Simulation summary

Q: What does DFT (r2SCAN) give for hexagonal neodymium(III) phosphate (NdPO4) (#180)?
A: The electron mass (in the ab plane) is 0.91 m_e and the electron mass (along c) is 0.82 m_e.